DFT results

crystal & symmetry & theory & shear modulus of elasticity [GPa] & Young's modulus (Y) [GPa] & Poisson's coefficient ν & ρ [g/cc] & hydrostatic bulk modulus [GPa] & universal anisotropic index \\
\hline
Ga$_3$Ta$_2$Zr$_3$ & P6$_3$/mcm & r²SCAN & 91.4 & 227 & 0.24 & 9.35 & 145 & 0.13 \\